First-principles data

## Ca2CrO4 (111) [Pbam]
r2SCAN results
work function: 2.77 eV

## Sc2SiS (001) [Cmcm], Sc2SiS termination above Sc2SiS
r2SCAN results
work function: 3.23 eV

## Y4IrIn (110) [F-43m], In termination above 5 Y
r2SCAN results
work function: 3.39 eV

## β-WB (130) [Cmcm]
r2SCAN results
work function: 4.81 eV

## Y3PdPt2In3 (11-20) [P-62m], half a layer of In termination above 2 In
r2SCAN results
work function: 3.96 eV

## L10 PdAg (110) [P4/mmm]
r2SCAN results
work function: 4.76 eV

## Y3Pt (001) [Pnma], 16.1 Å slab
r2SCAN results
work function: 3.40 eV

## RhPd [P-3m1], (0001) surface, 8.9 Å film
r²SCAN+SOC results
work function: 5.09 eV

## Ti2CoCu (110) [Fm-3m], 6.3 Å slab
vdW-DF3-opt2 results
work function: 4.20 eV

## SrYPd4In2 (10-11) [P-6m2], In termination above Pd
r2SCAN results
work function: 3.73 eV

## Mn5B6 (131) [Cmmm]
r2SCAN results
work function: 4.82 eV

## TaPtCu [Ama2], (100) surface
r2SCAN results
work function: 4.86 eV

## TiCoGe (100) [Pnma], 6.1 Å slab
r2SCAN results
work function: 3.18 eV

## La4IrSe2S (001) [P2/m], half a layer of La termination above La and IrS
r²SCAN+rVV10 results
work function: 2.68 eV

## SmPtAl (112) [Pnma]
r2SCAN results
work function: 3.67 eV

## Zr4CN3 (110) [P4/mmm], 4.6 Å slab
HSE06 results
work function: 2.31 eV

## ThRhSb [F-43m], (111) surface, ending in Th over Rh
r²SCAN+rVV10 results
work function: 2.58 eV

## BaCaAu3 (131) [Cmcm], 2 Au termination above CaAu
r2SCAN results
work function: 2.83 eV

## Pd5ZnSe [P4/mmm], (001) surface, ending in half a plane of Se over 2 Pd
r2SCAN results
work function: 5.26 eV

## Hf3Cu4Si2 (10-10) [P-62m], half a layer of Cu termination above HfCu2
r2SCAN results
work function: 4.27 eV

## HfFeSi2 (001) [Pbam]
r2SCAN results
work function: 4.88 eV

## InZr3N2 [P63/mmc], (0001) surface, ending in In over Zr
r2SCAN results
work function: 4.04 eV

## MgMn2Zn (100) [Fm-3m]
r2SCAN results
work function: 3.48 eV

## BaIrAs (210) [P213]
r²SCAN+rVV10 results
work function: 3.28 eV